First-principles data

Crystal  Space group  Functional  Result
face-centered cubic Au  -  DFT-LDA  unit-cell volume 67.30 Å³; number of atoms in the cell 4
AlZnAuTi  P2/m, No. 10  PET-OMAD-S (machine-learned potential)  unit-cell volume (Z = 1) 61.36 Å³; volume per atom 15.34 Å³